Simulation summary

r2SCAN meta-GGA predicts that Li3Sc(BO3)2 [P21/c] has a hole eff. mass (15° from a) of 2.1 mₑ, a m* of holes at 15° from the normal to (001) of 5.7 mₑ and a b-axis hole effective mass of 7.0 mₑ.